Tl2Cr3O12 (space group Pbcn)
functional: r2SCAN meta-GGA
Vzz(Tl): -4.71 ×10²¹ V/m²
electric field gradient asymmetry η at the thallium nucleus: 0.51

CsKMg2P2 (space group P4mm)
functional: r²SCAN+rVV10
Vzz(Cs): -3.29 ×10²¹ V/m²
electric field gradient asymmetry η at the cesium nucleus: 0.00
abs(CQ) for Cs: 0.273 MHz
highest Cs NQR frequency: 0.058 MHz
Vzz(K): 1.76 ×10²¹ V/m²
electric field gradient asymmetry η at the potassium nucleus: 0.00